[r²SCAN+rVV10, harmonic, at constant volume] BSe2Ta2 (space group P-3m1, trigonal): lattice specific heat at 298 K in the harmonic approximation (r2SCAN) = 106.5 J/(mol K)
[r²SCAN, harmonic, at constant volume] C2CeTa (space group C2/m, monoclinic): lattice specific heat at 298 K in the harmonic approximation (r2SCAN) = 80.0 J/(mol K)
[r²SCAN, harmonic, at constant volume] AuLa4Pt2 (space group Fdd2, orthorhombic): lattice specific heat at 298 K in the harmonic approximation (r2SCAN) = 172.2 J/(mol K)
[r²SCAN, harmonic, at constant volume] Cu26Y (space group Fm-3m, cubic): lattice specific heat at 298 K in the harmonic approximation (r2SCAN) = 637 J/(mol K)
[r²SCAN, harmonic, at constant volume] Cs2PoSSe (space group Imm2, orthorhombic): lattice specific heat at 298 K in the harmonic approximation (r2SCAN) = 122.0 J/(mol K)
[r²SCAN+rVV10, harmonic, at constant volume] chalcopyrite-type zinc germanium diphosphide (ZnGeP2), element: Ge: lattice specific heat at 298 K in the harmonic approximation (r2SCAN) = 86.8 J/(mol K); vs experimental value: heat capacity = 92.8 J/(mol K) (single crystal)
[r²SCAN+rVV10, harmonic, at constant volume] NaSb2Sn2 (space group R-3m, rhombohedral): lattice specific heat at 298 K in the harmonic approximation (r2SCAN) = 121.5 J/(mol K)
[r²SCAN, harmonic, at constant volume] CuLaO3 (space group R-3c, rhombohedral): lattice specific heat at 298 K in the harmonic approximation (r2SCAN) = 102.5 J/(mol K)
[r²SCAN, harmonic, at constant volume] Ge7LaRh2 (space group Cmmm, orthorhombic): lattice specific heat at 298 K in the harmonic approximation (r2SCAN) = 237 J/(mol K)
[r²SCAN, harmonic, at constant volume] AlGeO6Sb (space group P312, trigonal): lattice specific heat at 298 K in the harmonic approximation (r2SCAN) = 150.3 J/(mol K)
[r²SCAN, harmonic, at constant volume] AlPt4SiZn (space group P4/mmm, tetragonal): lattice specific heat at 298 K in the harmonic approximation (r2SCAN) = 162.4 J/(mol K)
[r²SCAN+rVV10, harmonic, at constant volume] CuKTe (space group P6_3/mmc, hexagonal), element: Cu: lattice specific heat at 298 K in the harmonic approximation (r2SCAN) = 72.6 J/(mol K)
[r²SCAN+rVV10, harmonic, at constant volume] HfTe (space group P-6m2, hexagonal), element: Te: lattice specific heat at 298 K in the harmonic approximation (r2SCAN) = 48.0 J/(mol K)
[r²SCAN, harmonic, at constant volume] LiO6SbSr3 (space group R-3c, rhombohedral), element: Sb: lattice specific heat at 298 K in the harmonic approximation (r2SCAN) = 226 J/(mol K)
[r²SCAN, harmonic, at constant volume] MoH2 (molybdenum dihydride) (space group Fm-3m, cubic): lattice specific heat at 298 K in the harmonic approximation (r2SCAN) = 28.8 J/(mol K)
[r²SCAN, harmonic, at constant volume] Cu2Li3O6Sb (space group C2/c, monoclinic): lattice specific heat at 298 K in the harmonic approximation (r2SCAN) = 233 J/(mol K)